Computed values

Na3CrCo2O6 [C2/m] was studied in PBE+U, where its unit cell volume equals 240.0 Å³ and its number of atoms in the cell equals 24.